Calculated properties

* ordered Mg$_{0.25}$Cd$_{0.75}$Se$_{0.5}$Te$_{0.5}$ (No. 38): DFT-HSE06 unit cell volume 504.3 Å³, number of atoms in the cell 16
* Bi1 Co1 La3 (No. 140): MACE-MPA-0 (machine-learned potential) (remark: doubtful) cell volume V 595.2 Å³, number of atoms in the cell 20, volume per atom 29.76 Å³
* CsBrF2 (P4/mmm): r²SCAN+rVV10 unit cell volume 102.4 Å³, number of atoms in the cell 4
* Cu1 Li2 Rh3 S6 (No. 148): rMS-RPBEl unit cell volume (hexagonal axes, 36 atoms) 561.4 Å³
* Al3 Co1 Hf1 Ni2 Zr2 (No. 38): r²SCAN+SOC unit cell volume 281.3 Å³, number of formula units Z 2
* Ag1 Au1 Cu2 Si4 Sr2 (No. 21): DFT-PBEsol cell volume V (20 atoms) 363.6 Å³
* Bi3 Cr1 O13 Pb4 (No. 160): PBE+U unit cell volume (hexagonal axes, 63 atoms) 990.4 Å³, volume per atom 15.72 Å³
* Ir1 P1 Te1 (No. 31): DFT-r2SCAN unit cell volume 115.6 Å³, number of atoms in the cell 6, volume per atom 19.27 Å³